First-principles data

formula & space group & theory & in-plane conduction-band effective mass [m0] & density-of-states mass of conduction electrons [m0] & N_c at room temperature [cm⁻³] & energy distance from the lowest conduction band to the next [eV] & effective mass of holes [m0] & in-plane hole mass [m0] \\
\hline
monoclinic TiOS & P2₁/m, no. 11 & r2SCAN+rVV10 & 1.5 & 5.1 & 2.9e+20 & 0.23 & 0.46 & 0.31 \\